| compound | symmetry | method | remark | result |
|---|---|---|---|---|
| rhombohedral TiMoN2 | R-3m, #166 | DFT (r2SCAN) | - | unit cell volume (hexagonal axes) 116.9 Å³; number of formula units Z 3; volume per atom 9.740 Å³ |
| orthorhombic Zn3PbSn2As5P | I212121, #24 | DFT (PBE) | - | unit cell volume 1258 Å³; number of formula units Z 4 |
| BiNiO3 | R3c | DFT (PBE) | - | unit cell volume (hexagonal axes, Z = 6) 352.8 Å³; volume per atom 11.76 Å³ |
| orthorhombic In2GaAlSb2As2 | Pmm2, #25 | DFT (PBE) | - | unit cell volume 240.2 Å³; number of formula units Z 1 |
| monoclinic InGaAl4P2As4 | Cm, #8 | DFT (r2SCAN) | - | unit cell volume 548.5 Å³; number of atoms in the cell 24 |
| rhombohedral BiMnO3 | R3, #146 | DFT (PBE) | not the ground state | unit cell volume (hexagonal axes, Z = 6) 379.6 Å³ |
| tetragonal ZnIn2SnN4 | I-4, #82 | MACE-MPA-0 (machine-learned potential) | - | unit cell volume (16 atoms) 239.4 Å³; volume per atom 14.96 Å³ |
| rhombohedral BeMn3Se4 | R3m, #160 | hybrid DFT (HSE06) | not the ground state | unit cell volume (hexagonal axes, 24 atoms) 575.3 Å³ |
| TaNbW2C3 | R3m | DFT (PBEsol) | - | unit cell volume (hexagonal axes) 244.0 Å³; number of atoms in the cell 21 |
| tetragonal TiTcO4 | I41md, #109 | r2SCAN+U | - | unit cell volume 258.7 Å³; number of formula units Z 4; volume per atom 10.78 Å³ |
| orthorhombic SrSc2ThO6 | Pmn21, #31 | DFT (r2SCAN) | - | unit cell volume 264.6 Å³; number of formula units Z 2 |
| YNp3H8 | Pm-3m | MACE-MPA-0 (machine-learned potential) | - | unit cell volume (12 atoms) 145.4 Å³ |